* Lu1 Rb1 S2(10-14) slab (space group R-3m), outermost layer S, subsurface RbLu, from the bulk band edges: r2SCAN+rVV10 VBM depth below vacuum 4.75 eV
* C (space group Fd-3m), Be on C's site: HSE06 ε(+/0) − E_v 0.09 eV, donor ionization energy (+/0) 5.21 eV, acceptor ionization energy (0/−) 1.07 eV, E_c − ε(0/−) 4.23 eV, ε(−/2−) − E_v 2.24 eV, E_c − ε(−/2−) 3.07 eV
* NiPd2AuAl4 (space group R-3m): r2SCAN mean Bader effective charge Q_B of Ni -1.35 e, mean Bader effective charge Q_B of Pd -1.91 e, mean Bader effective charge Q_B of Au -2.06 e, mean Bader effective charge Q_B of Al 1.81 e
* A15 V3Ir(110) slab, outermost layer half a plane of V, subsurface V and Ir: r2SCAN Δz of surface V (positive away from the slab center) -0.19 Å
* Ac2MgVO6 (space group R-3): r2SCAN+U site-averaged V spin moment (incl. induced contributions) 1 μ_B
* Fe1 P1 Sr1 (space group P4/nmm): r2SCAN+rVV10 calculated E_gap 0.00 eV
* Br4 Li1 Np1 (space group Imma): r2SCAN+rVV10 energy above the ground-state hull 69 meV/atom, atomization energy per atom 3.89 eV/atom, density ρ 4.99 g/cc, ΔH_f (incl. SOC) -1.768 eV/atom
* Sm2Mn3Sb4S12 (space group C2/m): LDA ΔE_f -0.76 eV/atom
* Ca2YW2O8(AsO4) (space group I41/a): r2SCAN hole eff. mass (ab plane) 5.4 m_0, effective mass of holes in the c direction 41 m_0
* BaSc2Si3O10 (space group P21/m): r2SCAN C46 19.0 GPa
* Ag1 F6 Pt1 (space group P-1): r2SCAN calculated E_gap 0.15 eV
* Al1 O6 Sc1 Zn3 (space group R3m): HSE06 calculated smallest valence-to-conduction band separation at the same k-point 3.90 eV
* MnV2O4 (space group I41/amd), Co substituting for V, 1 in 8: r2SCAN (remark: not the ground state; doubtful: the reference from which the result counts may be unsound) energy of substitution 2.70 eV
* ScB2/β-Ga2O3 (-201) metal-semiconductor junction: r2SCAN interface energy -2.25 J/m^2
* Nb2MoCr (space group Imma): r2SCAN electron occupation of the 4d subshell per niobium atom 4.2, band center ε_4d − E_F of occupied Nb states -2.15 eV, electron occupation of the 4d subshell per molybdenum atom 5.3, band center ε_4d − E_F of occupied Mo states -2.21 eV, electron occupation of the 3d subshell per chromium atom 5.1, band center ε_3d − E_F of occupied Cr states -1.49 eV
* Li1 N2 U1 (space group I41/amd): r2SCAN electron DOS mass m_de 11 m_0, effective density of states for electrons at T = 300 K 8.7e+20 cm⁻³, ΔE to next CB (same spin) 0.00 eV, m_h* 1.6 m_0, hole density-of-states effective mass 3.8 m_0, N_V (300 K) 1.9e+20 cm⁻³
* Cu3 La4 Mo1 O12 (space group P21/m): r2SCAN effective mass of electrons along the crystallographic c axis 2.8 m_0, electron effective mass along [100] 5.2 m_0
* K1 Mg2 Rb1 Sb2 (space group P4mm): PET-OMat-S (machine-learned potential) ΔE_f -0.58 eV/atom
* Ag1 O4 P1 Zn1 (space group I-4): HSE06 calculated E_gap 3.51 eV
* GeS (100) with a KN3 (112) overlayer: r2SCAN+rVV10 ideal work of separation (W_sep) 0.29 J/m^2, d_min (film–substrate) 2.50 Å, potential step due to the interface dipole -0.38 eV
* Ga1 Pt2 Zr1 (space group P42/mmc): SevenNet-0 (machine-learned potential) mean atomic volume 17.0 Å³ per atom
* Cr1 H6 Rb3 (space group Fm-3m): HSE06 calculated E_gap 4.85 eV
* pyroxene SrMnGe2O6: r2SCAN+U density ρ 4.87 g/cc, energy above the convex hull of competing phases -19 meV/atom
* AgV4S8 (space group F-43m): r2SCAN absorptive part of the interband relative permittivity at 3 eV 8.2, absorptive part of the interband relative permittivity at 5 eV 7.9